DFT results

According to GGA-PBEsol, AlB2N2P [No. 156] has a unit-cell volume of 57.05 Å³, a number of formula units Z of 1 and a volume per atom of 9.509 Å³.

According to r²SCAN, FeAuSe2 [No. 33] has a unit-cell volume of 379.4 Å³ and a number of atoms in the cell of 16.

At the r²SCAN level, Ag2CuAl [No. 156] shows a unit-cell volume of 61.60 Å³ and a number of atoms in the cell of 4.

According to AM05, TiPdPtIn [No. 216] has a unit-cell volume of 258.4 Å³ and a number of formula units Z of 4.

At the HSEsol level, iron digermanide (FeGe2) [No. 140] shows a unit-cell volume of 171.1 Å³, a number of formula units Z of 4 and a volume per atom of 14.26 Å³.

According to GGA-PBEsol, YFeCo [No. 74] has a unit-cell volume of 180.6 Å³ and a number of atoms in the cell of 12.

According to GGA-PBEsol, Mg3CdZnSeTe4 [No. 8] has a unit-cell volume of 618.4 Å³ and a number of formula units Z of 2.

At the r²SCAN level, Mg2Cd3Pb4 [No. 139] shows a unit-cell volume (Z = 2) of 463.3 Å³.

According to r²SCAN, SrAu4ZnAl2 [No. 166] has a unit-cell volume (hexagonal axes, 24 atoms) of 473.8 Å³.

At the GFN1-xTB (tight binding) level, wurtzite aluminum monophosphide shows a unit-cell volume (4 atoms) of 86.02 Å³ and a volume per atom of 21.51 Å³.

According to GGA-PBEsol, Cs4Sn3PbI12 [No. 229] has a unit-cell volume (Z = 2) of 1893 Å³.

At the r2SCAN+rVV10 level, Fr4HgSb2 [R-3m] shows a unit-cell volume (hexagonal axes, Z = 3) of 1163 Å³ and a volume per atom of 55.38 Å³.

At the GGA-PBEsol level, BaAsP2 [No. 2] shows a unit-cell volume (8 atoms) of 198.6 Å³ and a volume per atom of 24.82 Å³.

According to GGA-PBEsol, IrRh2 [No. 139] has a unit-cell volume of 82.13 Å³ and a number of atoms in the cell of 6.

At the LDA level, Ba4PtAu [No. 12] shows a unit-cell volume of 496.7 Å³ and a number of atoms in the cell of 12.

According to GGA-PBEsol, AgTeSe2 [I4/mmm] has a unit-cell volume (8 atoms) of 186.3 Å³ and a volume per atom of 23.29 Å³.

According to r2SCAN+rVV10, Gd2CdS4 [Fd-3m] has a unit-cell volume of 1441 Å³ and a number of atoms in the cell of 56.

According to r2SCAN+rVV10, SrBi2O6 [P-31m] has a unit-cell volume of 142.0 Å³ and a number of atoms in the cell of 9.

According to r2SCAN+U+rVV10, In2CrTiF8 [No. 2] has a unit-cell volume (Z = 1) of 171.7 Å³.

At the vdW-DF3-opt2 level, Ba4Ru3O10 [Cmce] shows a unit-cell volume (68 atoms) of 992.1 Å³ and a volume per atom of 14.59 Å³.

At the GGA-PBEsol level, Cu2Al3 [R-3m] shows a unit-cell volume (hexagonal axes) of 208.9 Å³ and a number of formula units Z of 3.

At the HSEsol level, LiAlPo2 [I-42d] shows a unit-cell volume of 514.2 Å³ and a number of atoms in the cell of 16.

At the PET-MAD-S 1.6 (machine-learned potential) level, CuTaF6 [No. 132] shows a unit-cell volume (Z = 2) of 202.0 Å³.

According to HSEsol, PbZn3Se2Te2 [No. 160] has a unit-cell volume (hexagonal axes, Z = 3) of 675.7 Å³.